Calculated properties

C11H12N4O (space group C2/c) was studied in r2SCAN+rVV10, where its E(VB) − E(VB−1) equals 0.00 eV.